Computed values

(010) Sn₅HgSe₆ surface (C2/m), 6.3-Å-thick slab by LDA (remark: doubtful: it includes the strain energy of another functional's geometry) -> surface energy γ 0.7 J m⁻²
SrGa₃Si (I4mm) by HISS -> volume 21 A^3/atom
Sc₃RhPt₂Ga₃ (P-62m) by r2SCAN (remark: metallic, and in good metals electrons carry most of the heat) -> bulk/shear modulus ratio 2.92, longitudinal wave velocity 4.61 km s⁻¹, speed of sound (transverse waves) 2.23 km s⁻¹, mean sound speed 2.51 km s⁻¹, Debye temperature TD 291 K, κ_min 0.77 W m-1 K-1
DyPd₂Ge₂ (I4/mmm) by r2SCAN -> temperature coefficient of resistivity at 300 K 0.35 % per K, volume resistivity at 77 K 4.2 μΩ·cm, 8 nm wire resistivity at 300 K along the best of three axes 19 μΩ·cm, current-weighted average electron MFP ⟨ℓ⟩ at 300 K 6.1 nm, Drude scattering time τ at 300 K 7.6 fs, electronic thermal conductivity κe at 300 K estimated using the Wiedemann-Franz law 35 W m-1 K-1
Fr₂RbTlCl₆ (Fm-3m) by r²SCAN+rVV10 -> formation enthalpy -1.8 eV atom⁻¹
P42/mnm MoO2(101) on Cmc21 Si2N2O(100) by r²SCAN+rVV10 -> minimum distance across the interface d_min 1.67 Å
Ti contact on CdTe(001) by r²SCAN with HSE06 band edges (remark: this method failed a lab check: a barrier's change between two contacts on one III–V crystal; this method failed a lab check: a barrier's change between two nitrides or other such compounds on Si or Ge) -> n-type barrier height 0.26 eV, p-type barrier height 0.99 eV; vs observed: Ti on CdTe: Schottky barrier for holes = 1.15 eV
Ag2MgSnS4 (I-4), Sb on Sn's site by r²SCAN with HSE06 band edges -> number of unpaired electrons per defect of charge +1 0.00, number of unpaired electrons per defect of charge 0 1, number of unpaired electrons per defect of charge -1 0.00
BaMgAg2V2O8 (P-3), +2.25% uniaxial strain along [1-100], other dimensions held by HSE06 -> calculated lowest direct bandgap 4.675 eV, E_strained − E_unstrained 3.051 meV atom⁻¹, axial stress under uniaxial loading (tensile positive) 3.096 GPa
Li₂ZnGa₂O₅ (Cm) by a calculation of effective masses (r²SCAN on HSE06's structure, without spin-orbit coupling) (remark: or more) -> highest hole effective mass in any crystal direction 50 m_e
silicon ditelluride (I-42d), hole carriers by HSE06 with spin–orbit coupling -> 600 K Seebeck coefficient when doped to 1e+18 carriers per cubic centimeter 516 μV K⁻¹, 600 K Seebeck coefficient when doped to 1e+19 carriers per cubic centimeter 322 μV K⁻¹, 600 K Seebeck coefficient when doped to 1e+20 carriers per cubic centimeter 160 μV K⁻¹, 600 K Seebeck coefficient when doped to 1e+21 carriers per cubic centimeter 90 μV K⁻¹
NaTmS₂(0001) contacted by Ag(111) by r²SCAN+rVV10 with HSE06 band edges (remark: this method failed a lab check: a barrier's change between two metals on one substrate; 4f levels left out) -> n-type barrier height 2.41 eV, p-type barrier height 0.754 eV
(21-30) Mn₂B₅ surface (P6₃/mmc), nonmagnetic calculation by PBEsol -> workfunction 4.7 eV
Ti3PtS3Se5 (P3m1) by HSE06 (remark: doubtful: it includes the strain energy of another functional's geometry) -> formation enthalpy -1.1 eV atom⁻¹
MgLa2 (I4/mmm), Y substituting for La, 1 in 18 by PBEsol -> near-Fermi-level density of states (DOS, window half-width ≈ 0.4 eV) 1.193 states/eV per atom
EuPtAs (I4₁md) by r2SCAN -> elastic tensor component C11 130 GPa, elastic tensor component C12 63.0 GPa, elastic tensor component C13 79.5 GPa, elastic tensor component C33 189 GPa, elastic tensor component C44 34.9 GPa, elastic tensor component C66 36.9 GPa